DFT results

Compound  Space group  Method  Remark  Net moment per formula unit [μB]
As1 Ga4 Sb3  P63mc, no. 186  r2SCAN+rVV10  -  0.00
Au2Ga2SiO4  P-3m1  r²SCAN  -  0.00
Be1 Pa1 Pt1  P63/mmc, no. 194  r²SCAN  -  0.20
Cd3O(OH)4  R-3m  vdW-DF-cx  -  0.00
1T-VTe2  P-3m1  PBEsol  -  0.00
B2 Ru3  P63/mmc, no. 194  r²SCAN  -  0.00
Pt3 S2  R-3m, no. 166  r2SCAN+rVV10  -  0.00
N2 Zr3  R-3c, no. 167  r²SCAN  -  0.00
Co5PdFe2  R3m  r²SCAN  another spin order may be lower  15.36
O6 V2 Zn1  C2, no. 5  r2SCAN+rVV10  -  0.00
Cd1 Ga1 Sb1 Te1  I212121, no. 24  r2SCAN+rVV10  -  0.00
Cu1 F6 Mn2  Pbcn, no. 60  r2SCAN+U  the magnetic order is undecided  0.00